First-principles data

With DFT-LDA, we obtain for Cd3MgS2SeTe in Pm a unit-cell volume of 213.2 Å³ and a number of atoms in the cell of 8.

Calculations on Ca2ScPt7P3 in I-4m2 with r²SCAN yield a unit-cell volume of 443.0 Å³ and a number of formula units Z of 2.